Computed values

Pm3̄m LaMg(100) on top of I4̄2d AgAlSe₂(101) by r²SCAN+rVV10 (remark: this method failed a lab check: work of separation) => work of separation W_sep 2.06 J m-2